Calculated properties

Zr2TaC3 (space group Immm)
functional: r2SCAN
D$_{calc}$: 8.97 g/cc
E$_{hull}$ (compound itself excluded from the hull): 10 meV per atom
crystal binding energy relative to isolated atoms: 7.96 eV atom⁻¹
density of states at the Fermi energy: 0.22 per eV per atom

AlPt$_3$Mg$_4$ (space group P4/mmm)
functional: r2SCAN
D$_{calc}$: 9.160 g/cc
mean nearest-neighbour (NN) spacing: 2.754 Å
cell length a: 4.136 Å
lattice constant c: 7.519 Å
⟨d$_{NN}$⟩ (Al site, 12-fold coordination): 2.895 Å